{"formula": "MgCd4Se5", "sg": "I-4", "case": "Se vacancy, site 2c at 0 0.5 0.25, in the growth that favours it most", "xc": "r2SCAN+rVV10 with HSE06 band edges", "remark": "further charges may be stable", "defect formation energy E^f for a mid-gap Fermi level [eV]": 1.34}
{"formula": "antiperovskite Ca3BiN", "case": "tellurium replacing bismuth, in the growth that favours it most", "xc": "r2SCAN with HSE06 band edges", "defect formation energy E^f for a mid-gap Fermi level [eV]": -0.41}
{"formula": "La1 O1 Sb1 Zn1", "sg": "P4/nmm", "case": "aluminum replacing zinc, in the growth that favours it most", "xc": "r2SCAN with HSE06 band edges", "defect formation energy E^f for a mid-gap Fermi level [eV]": 1.45}
{"formula": "CaZn3O4", "sg": "Cm", "case": "interstitial H, in the growth that favours it most", "xc": "r2SCAN with HSE06 band edges", "defect formation energy E^f for a mid-gap Fermi level [eV]": -0.10}
{"formula": "P1 Rh1 Se1", "sg": "P213", "case": "sulfur replacing selenium, in the growth that favours it most", "xc": "r2SCAN with HSE06 band edges", "defect formation energy E^f for a mid-gap Fermi level [eV]": 0.23}
{"formula": "ordered In0.5Ga1.5O3", "sg": "P-1", "case": "tin replacing indium, in the growth that favours it most", "xc": "r2SCAN with HSE06 band edges", "remark": "further charges may be stable", "defect formation energy E^f for a mid-gap Fermi level [eV]": -1.28}
{"formula": "ordered In0.25Al0.75Sb", "sg": "P-43m", "case": "hydrogen at an interstitial site, in the growth that favours it most", "xc": "r2SCAN+rVV10 with HSE06 band edges", "defect formation energy E^f for a mid-gap Fermi level [eV]": 1.74}
{"formula": "Ge1 Rh1 Te1", "sg": "Pbca", "case": "antimony replacing tellurium, in the growth that favours it most", "xc": "r2SCAN with HSE06 band edges", "defect formation energy E^f for a mid-gap Fermi level [eV]": 0.44}
{"formula": "BaCu2GeS4", "sg": "P3121", "case": "Cu on Ba's site, in the growth that favours it most", "xc": "r2SCAN with HSE06 band edges", "remark": "further charges may be stable", "defect formation energy E^f for a mid-gap Fermi level [eV]": 1.32}
{"formula": "Li1 O2 Rb5 Te1", "sg": "P4/mmm", "case": "tellurium vacancy, in the growth that favours it most", "xc": "r2SCAN+rVV10 with HSE06 band edges", "remark": "further charges may be stable", "defect formation energy E^f for a mid-gap Fermi level [eV]": -0.24}
{"formula": "InGaO3 II", "case": "oxygen self-interstitial, in the growth that favours it most", "xc": "r2SCAN with HSE06 band edges", "defect formation energy E^f for a mid-gap Fermi level [eV]": 3.51}
{"formula": "Ba1 Bi2 Mg2", "sg": "P-3m1", "case": "lithium replacing magnesium, in the growth that favours it most", "xc": "r2SCAN+rVV10 with HSE06 band edges", "defect formation energy E^f for a mid-gap Fermi level [eV]": 0.15}
{"formula": "ferroelectric LiTaO3", "case": "lanthanum replacing lithium, in the growth that favours it most", "xc": "r2SCAN with HSE06 band edges", "remark": "further charges may be stable", "defect formation energy E^f for a mid-gap Fermi level [eV]": -1.45}
{"formula": "Bi3 In5 S12", "sg": "C2/m", "case": "sulfur vacancy, site 4i at 0.19 0 0.35, in the growth that favours it most", "xc": "r2SCAN with HSE06 band edges", "remark": "further charges may be stable", "defect formation energy E^f for a mid-gap Fermi level [eV]": -0.21}
{"formula": "Hg1 Te3 Zn2", "sg": "Cc", "case": "fluorine replacing tellurium, site 4a at 0.14 0.09 0.39, in the growth that favours it most", "xc": "r2SCAN+rVV10 with HSE06 band edges", "defect formation energy E^f for a mid-gap Fermi level [eV]": 1.44}
{"formula": "Al1 Be1 La3 S7", "sg": "P63", "case": "lanthanum antisite on the aluminum site, in the growth that favours it most", "xc": "r2SCAN with HSE06 band edges", "defect formation energy E^f for a mid-gap Fermi level [eV]": 1.72}
{"formula": "cubic perovskite CsCaF3", "sg": "Pm-3m", "case": "interstitial F, in the growth that favours it most", "xc": "r2SCAN with HSE06 band edges", "defect formation energy E^f for a mid-gap Fermi level [eV]": -0.37}
{"formula": "gamma-GaSe", "case": "antimony replacing selenium, site 3a at 0 0 0.29, in the growth that favours it most", "xc": "r2SCAN+rVV10 with HSE06 band edges", "defect formation energy E^f for a mid-gap Fermi level [eV]": 0.67}
{"formula": "anorpiment (As2S3)", "case": "hydrogen at an interstitial site, in the growth that favours it most", "xc": "r2SCAN+rVV10 with HSE06 band edges", "defect formation energy E^f for a mid-gap Fermi level [eV]": 1.49}
{"formula": "PtO2", "sg": "P63mc", "case": "Pt vacancy, in equilibrium with the phases into which the crystal would decompose", "xc": "r2SCAN+rVV10 with HSE06 band edges", "remark": "further charges may be stable", "defect formation energy E^f for a mid-gap Fermi level [eV]": 3.60}
{"formula": "AgMg2GaTe4", "sg": "I-42m", "case": "F on Te's site, in the growth that favours it most", "xc": "r2SCAN+rVV10 with HSE06 band edges", "remark": "further charges may be stable", "defect formation energy E^f for a mid-gap Fermi level [eV]": 2.07}
{"formula": "Zn2GeSiN4", "sg": "P21", "case": "Sb on Ge's site, in equilibrium with the phases into which the crystal would decompose", "xc": "r2SCAN with HSE06 band edges", "defect formation energy E^f for a mid-gap Fermi level [eV]": 2.38}
{"formula": "Cu2 Mg1 Se3 Si1 Te1", "sg": "Cm", "case": "hydrogen at an interstitial site, in the growth that favours it most", "xc": "r2SCAN with HSE06 band edges", "defect formation energy E^f for a mid-gap Fermi level [eV]": 1.48}
{"formula": "Cd1 Mg2 O3", "sg": "P-3m1", "case": "magnesium vacancy, in the growth that favours it most", "xc": "r2SCAN with HSE06 band edges", "defect formation energy E^f for a mid-gap Fermi level [eV]": 2.86}
{"formula": "Ca1 O6 Sr2 W1", "sg": "I4/m", "case": "lithium replacing calcium, in the growth that favours it most", "xc": "r2SCAN with HSE06 band edges", "remark": "further charges may be stable; The perfect crystal gains by a distortion that a defect or a carrier set off in another calculation, so it is probably unstable at 0 K, and these numbers are for the undistorted form", "defect formation energy E^f for a mid-gap Fermi level [eV]": -0.14}
{"formula": "ordered Hg0.25Cd0.75Te", "sg": "I-42m", "case": "mercury antisite on the cadmium site, site 2b at 0 0 0.5, in the growth that favours it most", "xc": "r2SCAN+rVV10 with HSE06 band edges", "defect formation energy E^f for a mid-gap Fermi level [eV]": 0.01}
{"formula": "InSiS3", "sg": "C2/m", "case": "O on S's site, site 4i at 0.31 0 0.11, in the growth that favours it most", "xc": "r2SCAN+rVV10 with HSE06 band edges", "remark": "further charges may be stable", "defect formation energy E^f for a mid-gap Fermi level [eV]": 1.06}
{"formula": "Br2 F1 La2 N1", "sg": "Ibam", "case": "oxygen replacing nitrogen, in the growth that favours it most", "xc": "r2SCAN with HSE06 band edges", "remark": "further charges may be stable", "defect formation energy E^f for a mid-gap Fermi level [eV]": -1.43}
{"formula": "ordered AgIn0.5Ga0.5Te2", "sg": "I-4", "case": "magnesium replacing indium, in the growth that favours it most", "xc": "r2SCAN+rVV10 with HSE06 band edges", "defect formation energy E^f for a mid-gap Fermi level [eV]": 0.18}
{"formula": "ordered Mg0.25Cd0.75Se", "sg": "P-43m", "case": "aluminum replacing magnesium, in the growth that favours it most", "xc": "r2SCAN+rVV10 with HSE06 band edges", "defect formation energy E^f for a mid-gap Fermi level [eV]": -0.60}
{"formula": "Bi2Mo3O12", "sg": "P21/c", "case": "Bi vacancy, site 4e at 0.09 0.13 0.42, in the growth that favours it most", "xc": "r2SCAN with HSE06 band edges", "remark": "further charges may be stable", "defect formation energy E^f for a mid-gap Fermi level [eV]": 2.53}
{"formula": "γ-Sn3N4", "case": "aluminum replacing tin, site 16d at 0.5 0.5 0.5, in equilibrium with the phases into which the crystal would decompose", "xc": "r2SCAN with HSE06 band edges", "remark": "further charges may be stable", "defect formation energy E^f for a mid-gap Fermi level [eV]": 1.90}